Within PET-OMAD-S (machine-learned potential), Ga2Al3P4As (R3m, No. 160) is found to have a conventional cell volume (hexagonal axes) of 623.9 Å³ and a number of atoms in the cell of 30.
Within r2SCAN, La2HfN2S2 (I41/acd) is found to have a unit-cell volume (Z = 8) of 1077 Å³.
Within r2SCAN, SnSi5N8 (Pm, No. 6) is found to have a unit cell volume of 158.2 Å³ and a number of formula units Z of 1.
KNa (Pm-3m, No. 221) was studied in PBEsol, where its volume of the conventional unit cell equals 104.1 Å³ and its number of formula units Z equals 1.
Within BEEF-vdW, YIr2In (P63/mmc, No. 194) is found to have a unit cell volume (Z = 2) of 162.4 Å³.
Within r2SCAN, Pd14InTe (P4/mmm, No. 123) is found to have a conventional cell volume (16 atoms) of 248.8 Å³.
Within PBEsol, YAgSe2 (P2/m, No. 10) is found to have a unit-cell volume (8 atoms) of 200.8 Å³.
tantalum diboride (R-3m, No. 166) was studied in PBEsol, where its unit cell volume (hexagonal axes, 18 atoms) equals 173.8 Å³.
Within PET-OMat-S (machine-learned potential), InAlPBi (Pmc21, No. 26) is found to have a cell volume of 234.2 Å³, a number of atoms in the cell of 8 and a volume per atom of 29.27 Å³.
Within PBEsol, PbTi2SnO6 (P4/mmm, No. 123) is found to have a unit cell volume (10 atoms) of 119.7 Å³.
Within r2SCAN+U, KBaCoF6 (F-43m) is found to have a volume of the conventional unit cell of 515.5 Å³ and a number of formula units Z of 4.
Within r2SCAN+rVV10, NiCo3Te8 (C2/m) is found to have a unit cell volume of 542.4 Å³ and a number of atoms in the cell of 24.